At the r2SCAN meta-GGA level, VCrH4 (space group P4/mmm) (no spin) shows a bulk elastic modulus of 197 GPa.

At the DFT (PBEsol) level, monoclinic InAlGaP2Sb (space group Cm, no. 8) shows a bulk elastic modulus of 63 GPa.

According to HSE06 hybrid DFT, cubic Hf2CrMn (space group Fm-3m, no. 225) has a bulk elastic modulus of 134 GPa.

According to r2SCAN+U, hexagonal BiMg2Fe3O9 (space group P6322, no. 182) has a bulk elastic modulus of 165 GPa.

According to r2SCAN+rVV10, CsPrZnTe3 (space group Cmcm) has a bulk elastic modulus of 21 GPa.

According to r2SCAN+rVV10, tetragonal Mg4HgAl2Te8 (space group I-4m2, no. 119) has a bulk elastic modulus of 35 GPa.

At the r2SCAN+D4 level, monoclinic Ge3MoTe3O2F16 (space group C2, no. 5) shows a bulk elastic modulus of 23 GPa.

At the r2SCAN meta-GGA level, monoclinic Ba2Fe3RuGe4 (space group C2, no. 5) shows a bulk elastic modulus of 65 GPa.

At the r2SCAN meta-GGA level, TiWN2 (space group P-6m2) shows a bulk elastic modulus of 335 GPa.

At the r2SCAN+U+rVV10 level, trigonal TiCl3 (titanium(III) chloride) (space group P31, no. 144) shows a bulk elastic modulus of 18 GPa.

According to DFT (PBEsol), TiNiO3 (space group R3c) (remark: not the ground state) has a bulk elastic modulus of 208 GPa.

According to r2SCAN meta-GGA, orthorhombic ScZr2Ni4Ge2Si2 (space group Immm, no. 71) has a bulk elastic modulus of 161 GPa.